DFT results

DFT-r2SCAN gives BaZn₂Si₂O₇ [Cmcm, orthorhombic] a bulk modulus K of 97 GPa.